First-principles data

## AgAlP2S6 [C2]
r2SCAN+rVV10 results
in-plane me*: 0.36 m0
m*_DOS (electrons): 0.46 m0
conduction-band effective DOS at 300 K: 7.8e+18 cm^-3
gap to the next-higher conduction band: 1.04 eV
hole effective mass: 0.94 m0
in-plane hole mass: 0.77 m0

## ZrSeSI2 [P-1]
r2SCAN+rVV10 results
in-plane me*: 5.8 m0
m*_DOS (electrons): 7.0 m0
conduction-band effective DOS at 300 K: 4.6e+20 cm^-3
gap to the next-higher conduction band: 0.72 eV
hole effective mass: 1.2 m0
in-plane hole mass: 1.6 m0

## U2O3Cl4 [C2/m]
r2SCAN+rVV10 results
in-plane me*: 6.1 m0
m*_DOS (electrons): 10 m0
conduction-band effective DOS at 300 K: 8.4e+20 cm^-3
CB1–CB2 separation within the CBM spin channel: 0.00 eV
valence band DOS mass: 34 m0
valence band effective density of states Nv at 300 K: 5e+21 cm^-3

## SnZrSeS3 [Pmn21]
r2SCAN+rVV10 results
in-plane me*: 0.36 m0
m*_DOS (electrons): 1.3 m0
conduction-band effective DOS at 300 K: 3.7e+19 cm^-3
gap to the next-higher conduction band: 0.00 eV
hole effective mass: 1.2 m0
in-plane hole mass: 3.7 m0

## Au2NaPSe4 [I222]
r2SCAN+rVV10 results
in-plane me*: 1.1 m0
m*_DOS (electrons): 1.1 m0
conduction-band effective DOS at 300 K: 3e+19 cm^-3
gap to the next-higher conduction band: 1.34 eV
hole effective mass: 0.60 m0
in-plane hole mass: 0.65 m0

## ThS2Br2 [P-1]
r2SCAN+rVV10 results
in-plane me*: 18 m0
m*_DOS (electrons): 13 m0
conduction-band effective DOS at 300 K: 1.2e+21 cm^-3
gap to the next-higher conduction band: 0.25 eV
hole effective mass: 4.6 m0
in-plane hole mass: 5.8 m0